Task: estimate the r²SCAN result for Co1 Cr4 In1 Se8 [F-43m].
Answer: mean Bader effective charge Q_B of Co 0.77 e, mean Bader effective charge Q_B of In 1.13 e, mean Bader effective charge Q_B of Cr 1.26 e and mean Bader effective charge Q_B of Se -0.87 e

Q: What does r²SCAN give for Ca1 S4 Sn3 [Cmmm]?
A: The mean Bader effective charge Q_B of Ca is 1.52 e, the mean Bader effective charge Q_B of Sn is 1.06 e and the mean Bader effective charge Q_B of S is -1.18 e.